Al3Ga5P4As4 in P-1 was studied in HISS+SOC (remark: doubtful: it includes the strain energy of another functional's geometry), where its energy of mixing from Al2PAs and Ga2PAs in the C2/m structure equals 15.32 meV/atom.